First-principles data

| compound | symmetry | functional | remark | result |
|---|---|---|---|---|
| silver chloride (AgCl) | No. 186 | GGA-PBE | - | unit cell volume 110.9 Å³; number of atoms in the cell 4; volume per atom 27.73 Å³ |
| Mg2Ag5Al5 | No. 47 | r²SCAN | - | unit-cell volume 219.6 Å³; number of atoms in the cell 12; volume per atom 18.30 Å³ |
| lithium hydrosulfide (LiSH) | No. 26 | r²SCAN | - | cell volume 188.5 Å³; number of atoms in the cell 12; volume per atom 15.71 Å³ |
| Pd2GeSi | Pmc21 | PET-MAD-S 1.6 (machine-learned potential) | - | conventional cell volume 124.0 Å³; number of formula units Z 2 |
| K8Te3Se | No. 221 | GGA-PBEsol | - | unit cell volume 508.2 Å³; number of formula units Z 1 |
| In2Al2NAs3 | No. 8 | GGA-PBEsol | - | conventional cell volume 343.2 Å³; number of atoms in the cell 16; volume per atom 21.45 Å³ |
| NaNbF3 | No. 74 | GGA-PBEsol | doubtful: the cells may be in different spin or electronic states, so their differences needn't come from the stated change | unit cell volume 246.9 Å³; number of formula units Z 4 |
| ZrZnAl2 | No. 123 | DFT-LDA | - | volume of the unit cell (Z = 1) 63.99 Å³ |
| Sb2STe2 | No. 166 | rev-vdW-DF2 | - | unit cell volume (hexagonal axes, Z = 3) 446.0 Å³ |
| Cd2LaRh | No. 63 | GGA-PBEsol | - | cell volume V 349.8 Å³; number of formula units Z 4 |
| V3MoSe6Te2 | Pm | rev-vdW-DF2 | - | volume of the conventional unit cell (Z = 1) 256.4 Å³; volume per atom 21.37 Å³ |
| MnAl2Pb | No. 194 | MACE-MPA-0 (machine-learned potential) | - | cell volume (8 atoms) 149.9 Å³ |
| Sr2CN2H2 | P-3m1 | B1WC | - | unit cell volume (7 atoms) 115.7 Å³ |
| ScCoTe | No. 215 | SevenNet-l3i5 (machine-learned potential) | - | unit cell volume 235.6 Å³; number of formula units Z 4 |
| Mg3Sc3Cu2 | No. 189 | r²SCAN | - | unit cell volume (Z = 1) 160.9 Å³ |
| Ta4VMo3 | No. 47 | r²SCAN | - | unit cell volume (Z = 1) 132.5 Å³ |
| ordered Si0.5Sn0.5 | No. 51 | DFT-LDA | - | volume of the unit cell (4 atoms) 104.0 Å³; volume per atom 26.00 Å³ |
| LiMgCdAlTe4 | I-4 | HSE06+D3 | - | unit cell volume (Z = 2) 481.6 Å³ |
| Zr3Sb2 | R-3m | r²SCAN | - | cell volume (hexagonal axes) 754.2 Å³; number of atoms in the cell 30 |
| PtAgZn6 | P-6m2 | MS0 | - | conventional cell volume (Z = 1) 112.5 Å³; volume per atom 14.06 Å³ |
| WC-type niobium nitride | - | rev-vdW-DF2 | - | unit cell volume 21.72 Å³; number of formula units Z 1; volume per atom 10.86 Å³ |
| RbCl2 | I4/mmm | r²SCAN | - | volume of the unit cell (Z = 4) 423.5 Å³ |
| CdZn4S3Te2 | No. 44 | optB88-vdW | - | cell volume (20 atoms) 504.3 Å³ |
| SrAuSb | No. 194 | HSE | - | conventional cell volume (Z = 2) 169.6 Å³ |
| MgYCu2 | No. 225 | TM | - | cell volume 283.6 Å³; number of atoms in the cell 16 |
| Al2AsN | No. 115 | GGA-PBE | - | unit cell volume (Z = 1) 63.83 Å³ |
| β-divanadium nitride | - | GGA-PBE | - | unit cell volume (Z = 3) 94.92 Å³ |
| Ba2Sr2Se3Te | No. 139 | HSE | - | unit-cell volume 571.5 Å³; number of atoms in the cell 16 |
| Ba21W6MoO42 | No. 148 | r2SCANh | - | unit cell volume (hexagonal axes) 3541 Å³; number of atoms in the cell 210; volume per atom 16.86 Å³ |
| Be2SeS | P-4m2 | r2SCAN+rVV10 | - | unit cell volume (4 atoms) 62.60 Å³ |
| ScZr4 | No. 87 | r²SCAN | - | conventional cell volume 234.1 Å³; number of formula units Z 2 |
| GaAlSe3 | No. 160 | r2SCAN+rVV10 | - | volume of the conventional unit cell (hexagonal axes) 342.6 Å³; number of atoms in the cell 15 |